Calculated properties

Formula, Space group, Functional, Result
Hf2ZrSnSe7S, "Cm, monoclinic", r2SCAN+rVV10, cell volume (24 atoms) 622.6 Å³
Ge3SiO8, "Pmm2, orthorhombic", r2SCAN+rVV10, cell volume V 215.4 Å³; number of formula units Z 2
lanthanum nitride La4N3, "I4/mmm, tetragonal", r2SCAN, volume of the conventional unit cell (Z = 2) 295.4 Å³
intermetallic Yb6Cu23, "Fm-3m, cubic", r2SCAN, unit cell volume 1732 Å³; number of atoms in the cell 116
AgSb2, P21/c, PET-OMAD-S (machine-learned potential), cell volume (Z = 4) 343.7 Å³
Ga2AlNAs2, Cm, HSE06, volume of the conventional unit cell (12 atoms) 218.9 Å³; volume per atom 18.24 Å³
AlB3N2As2, "Cm, monoclinic", PET-MAD-S 1.6 (machine-learned potential), unit cell volume (Z = 2) 175.2 Å³
ZnMoPoO6, "P2_12_12, orthorhombic", r2SCAN+rVV10, unit-cell volume (Z = 2) 233.8 Å³
Ac6CdGe2S14, "P3, trigonal", r2SCAN+rVV10, unit cell volume 587.9 Å³; number of atoms in the cell 23; volume per atom 25.56 Å³
hcp Mg, P63/mmc, PBE, cell volume 45.75 Å³; number of atoms in the cell 2
Y2GeTe4, P1, r2SCAN+rVV10, unit cell volume (70 atoms) 2276 Å³
B2 CoGa, -, revPBE, unit cell volume (Z = 1) 24.56 Å³; volume per atom 12.28 Å³
intermetallic Al5Ag, "Pmma, orthorhombic", r2SCAN-L, cell volume V (Z = 2) 196.4 Å³
TlP2ON3, "Ima2, orthorhombic", r2SCAN, unit-cell volume 374.9 Å³; number of atoms in the cell 28
(C2NCl3)2(Cl2), C2/m, r2SCAN+D4, unit cell volume (28 atoms) 706.2 Å³
ScHf5, P-62m, r2SCAN, unit cell volume 135.2 Å³; number of atoms in the cell 6
tantalum molybdenum oxide Ta2MoO8, "Cmm2, orthorhombic", r2SCAN, unit-cell volume 305.0 Å³; number of formula units Z 2; volume per atom 13.86 Å³
ordered Sn0.5Ge0.5Se0.5Te0.5, "Pm, monoclinic", LDA, cell volume V 209.0 Å³; number of atoms in the cell 8
NaYbNiWO6, "P2_1, monoclinic", r2SCAN+U, unit cell volume (Z = 2) 223.6 Å³
InSbS4, "Cmmm, orthorhombic", r2SCAN, cell volume (12 atoms) 285.0 Å³
intermetallic In2Sn3Bi2, "Pnnm, orthorhombic", r2SCAN+rVV10, cell volume V 400.0 Å³; number of formula units Z 2
hcp silver, -, PBEsol+D3(BJ), unit cell volume 31.90 Å³; number of atoms in the cell 2
Zn2SnS4, I-42m, r2SCAN, unit cell volume 315.6 Å³; number of formula units Z 2
Ag2BeGeSe4, I-4, r2SCAN, unit-cell volume (Z = 2) 368.3 Å³
intermetallic Nb5Mo, "Cmmm, orthorhombic", PET-OMAD-S (machine-learned potential), unit-cell volume (Z = 2) 205.4 Å³
YBi7Ge6O24, R3, r2SCANh, "unit cell volume (hexagonal axes, Z = 3) 1728 Å³"
intermetallic NbWRuCu5, "Pmm2, orthorhombic", PBEsol, cell volume (8 atoms) 105.0 Å³; volume per atom 13.13 Å³
intermetallic Rb2CaSn, "Cmcm, orthorhombic", SG4, unit cell volume (Z = 4) 803.5 Å³
B1 strontium selenide, -, PET-OMAD-S (machine-learned potential), volume of the unit cell (Z = 4) 238.0 Å³
intermetallic GdPt3, "Pm-3m, cubic", PBEsol+U, unit-cell volume 68.31 Å³; number of formula units Z 1; volume per atom 17.08 Å³
intermetallic SrRh2IrGa4, "R-3m, rhombohedral", r2SCAN, "cell volume (hexagonal axes, 24 atoms) 428.6 Å³; volume per atom 17.86 Å³"
intermetallic MgNiPd3Ag4, "Imm2, orthorhombic", PBEsol, volume of the unit cell 273.1 Å³; number of formula units Z 2; volume per atom 15.17 Å³